DFT results

alpha-aluminum(III) oxide (R-3c, No. 167), complex formed by a silicon-on-aluminum substitution and an aluminum-site vacancy by DFT-HSE06 (remark: Si_Al–v_Al(+3) can rearrange into a lower defect; the host may rearrange around Si_Al–v_Al(+3); Si_Al–v_Al can rearrange into a lower defect; shallow levels aren't counted) -> highest stable charge 3 e
monoclinic HfO2 (P21/c), Sr on Hf's site next to interstitial F by DFT-HSE06 (remark: Sr_Hf–F_i(0) can rearrange into a lower defect; the host may rearrange around Sr_Hf–F_i(0); Sr_Hf–F_i can rearrange into a lower defect; shallow levels aren't counted) -> highest stable charge 0 e
α-gallium mononitride, complex formed by an indium-on-gallium substitution and a phosphorus-on-nitrogen substitution by DFT-HSE06 (remark: shallow levels aren't counted) -> highest stable charge 2 e, lowest stable charge 0 e
c-boron nitride, complex formed by a magnesium-on-boron substitution and hydrogen at an interstitial site by DFT-HSE06 (remark: shallow levels aren't counted) -> highest stable charge 1 e, lowest stable charge -2 e